Simulation summary

Task: estimate the r2SCAN result for HgZn5S4Se2 (P3m1).
Answer: cell volume 259.1 Å³, number of formula units Z 1 and volume per atom 21.59 Å³

Task: estimate the HSE06 result for cubic Ag2Sb (Fm-3m).
Answer: cell volume 281.8 Å³ and number of formula units Z 4

Q: What does PET-MAD-S 1.6 (machine-learned potential) give for Y2Pt2GaSn2 (P1)?
A: The cell volume is 148.1 Å³ and the number of atoms in the cell is 7.

Q: What does r2SCAN give for monoclinic Zn2Sn3Ta2O13 (P21/c)?
A: The cell volume is 931.2 Å³ and the number of formula units Z is 4.

Q: What does PBEsol give for rhombohedral Co4P4Se3S (R3)?
A: The cell volume (hexagonal axes) is 493.6 Å³ and the number of formula units Z is 3.

Q: What does CHGNet 0.3.0 (machine-learned potential) give for orthorhombic Mo2C?
A: The cell volume (Z = 4) is 151.3 Å³ and the volume per atom is 12.61 Å³.

Q: What does r²SCANh give for La2ZnN2I2 (I-4m2)?
A: The cell volume is 349.9 Å³, the number of atoms in the cell is 14 and the volume per atom is 24.99 Å³.

Q: What does r²SCAN+U+rVV10 give for cubic RbCrCl3 (Pm-3m)?
A: The cell volume is 121.3 Å³ and the number of formula units Z is 1.

Task: estimate the r2SCAN result for trigonal RaCa2O3 (P-3m1).
Answer: cell volume 99.96 Å³ and number of formula units Z 1

Q: What does PBE give for trigonal Cs2TiWCl6 (P-3m1)?
A: The cell volume (Z = 1) is 282.2 Å³ and the volume per atom is 28.22 Å³.

Task: estimate the LDA result for rhombohedral In5PAsSb3 (R3m).
Answer: cell volume (hexagonal axes) 917.7 Å³ and number of formula units Z 3

Q: What does MACE-MPA-0 (machine-learned potential) give for rhombohedral Ta7Pd6 (R-3m)?
A: The cell volume (hexagonal axes, 39 atoms) is 650.5 Å³.

Q: What does r2SCAN give for orthorhombic BaCaSi (Pnma)?
A: The cell volume (12 atoms) is 397.0 Å³.

Q: What does PBE give for tetragonal Sr2PtTeO6 (I4/m)?
A: The cell volume is 277.7 Å³, the number of formula units Z is 2 and the volume per atom is 13.89 Å³.

Q: What does SevenNet-l3i5 (machine-learned potential) give for monoclinic SnSiS4 (C2)?
A: The cell volume (24 atoms) is 697.2 Å³.

Task: estimate the PBEsol result for rhombohedral KNaO6At2 (R3).
Answer: cell volume (hexagonal axes) 467.9 Å³ and number of formula units Z 3

Q: What does r2SCAN give for orthorhombic BaInAs (Pnma)?
A: The cell volume (12 atoms) is 387.1 Å³ and the volume per atom is 32.26 Å³.

Task: estimate the rev-vdW-DF2 result for CdCl2-type CoCl2 (R-3m).
Answer: cell volume (hexagonal axes, 9 atoms) 179.5 Å³ and volume per atom 19.94 Å³

Q: What does r2SCAN give for ZrTi2Al (Amm2)?
A: The cell volume is 291.5 Å³ and the number of atoms in the cell is 16.

Q: What does PET-MAD-S 1.6 (machine-learned potential) give for orthorhombic Na4PdPtH4 (Cmmm)?
A: The cell volume is 280.5 Å³ and the number of formula units Z is 2.

Q: What does r2SCAN give for tetragonal MnNiAl2 (P4/mmm) (remark: doubtful)?
A: The cell volume (4 atoms) is 50.75 Å³ and the volume per atom is 12.69 Å³.

Task: estimate the r²SCAN+D3(BJ)+SOC result for zincblende AgBr.
Answer: cell volume (8 atoms) 238.1 Å³

Task: estimate the LAK result for A15 V3Sn (Pm-3n).
Answer: cell volume (Z = 2) 125.6 Å³ and volume per atom 15.70 Å³

Q: What does r2SCAN give for monoclinic MnRuBi2P2 (Pm)?
A: The cell volume is 121.4 Å³ and the number of formula units Z is 1.